C10H6Te2 [P-1]
functional: r2SCAN+rVV10
electron DOS effective mass: 2.3 mₑ
NC (300 K): 8.7e+19 per cm³
ΔE to next CB: 0.30 eV
hole effective mass: 2.7 mₑ
hole density-of-states effective mass: 4.1 mₑ
hole effective density of states (Nv) at 300 K: 2.1e+20 per cm³

CaGaAsO [P6₃mc], +1.5% shear strain between [0001] and [1-100]
functional: GGA-PBEsol
hole effective mass mh* harmonically averaged over directions: 0.210 mₑ
elastic strain energy: 0.401 meV/atom
τ: 0.460 GPa

AuMnS₂ [P2/c]
functional: GGA-PBEsol
volumetric mass density: 8.028 g/cm³
mean NN distance: 2.282 Å
length of lattice vector a: 7.078 Å
b-axis lattice constant: 3.252 Å
unit-cell parameter c: 5.729 Å
β angle of the conventional unit cell: 97.54 °

Zn2VO3(PO4) [Cm], electrons
functional: r2SCAN+SOC
remark: The electrons are so heavy that they may hop rather than move in bands, which the calculation assumes
peak τ-scaled power factor σS²/τ at 300 K: 9.1 ×10¹⁰ W/(m K² s)
peak τ-scaled power factor σS²/τ at 600 K: 14 ×10¹⁰ W/(m K² s)
peak τ-scaled power factor σS²/τ at 900 K: 15 ×10¹⁰ W/(m K² s)

ErPdTl [P6̄2m], (112̄1) surface, terminated by half a layer of Pd, with 2 Pd beneath
functional: r2SCAN meta-GGA
work function: 3.72 eV

V₂CSb [P6₃/mmc], +1.5% biaxial strain in the (0001) plane
functional: v2-sregTM
electronic DOS in a window of about ±0.2 eV centered on the Fermi energy: 0.960 states/eV per atom

Co₂Mn₃Fe(PO₄)₆ [P1]
functional: HSE06 hybrid DFT
magnitude of the largest Fe magnetic moment within atomic spheres: 4.04 Bohr magnetons
magnitude of the largest Mn magnetic moment within atomic spheres: 3.30 Bohr magnetons
magnitude of the largest Co magnetic moment within atomic spheres: 2.67 Bohr magnetons

Hf5ZrIn6 [Immm]
functional: r2SCAN meta-GGA
CIELAB lightness L*: 75
redness (a*): 1
CIE b*: 3
CIE 1976 a,b chroma: 3